## Rh₄NiAu [P4/mmm, tetragonal]
MACE-MPA-0 (machine-learned potential) results
unit cell volume: 86.03 Å³
number of atoms in the cell: 6

## SrCuIn₂Ge [I4mm, tetragonal]
DFT-PBEsol results
unit-cell volume (Z = 2): 223.6 Å³

## H2Zn2SiO5 [Imm2]
MACE-MPA-0 (machine-learned potential) results
unit cell volume: 479.6 Å³
number of formula units Z: 4

## In₁₄O₁₅ [Cm, monoclinic]
DFT (r2SCAN) results
unit cell volume: 1042 Å³
number of atoms in the cell: 58